Compound; Symmetry; Method; Relative decrease in electron velocity between the peak-velocity field and twice that field [%]; Maximum electron drift velocity [10⁷ cm/s]; E-field to attain 90% of max. electron velocity [kV/cm]; Longitudinal electron mobility (∥ E, Monte Carlo) [cm² V⁻¹ s⁻¹]; Electric field at peak electron drift velocity [kV/cm]; Mean electron energy ⟨E⟩ (F = 100 kV/cm) [eV]
Mg2Zn3SeS4; I-4m2; ensemble Monte Carlo (on r2SCAN's valleys corrected by HSE06); 31; 1.79; 72; 390; 96; 0.356